Simulation summary

hexagonal La2O3, partner: Al(001) / r2SCAN / r2SCAN work of adhesion to Al(001) 0.81 J/m² / adhesion-to-cohesion ratio for contact with aluminum (001) at the r²SCAN level 0.38 / r2SCAN interface energy with Al(001) 1.07 J/m²
tetragonal SrTi2Sb2O [P4/mmm], partner: Al(001), face: (0 0 1) / r2SCAN / r2SCAN work of adhesion to Al(001) 0.53 J/m² / adhesion-to-cohesion ratio for contact with aluminum (001) at the r²SCAN level 0.248 / r2SCAN interface energy with Al(001) 1.08 J/m²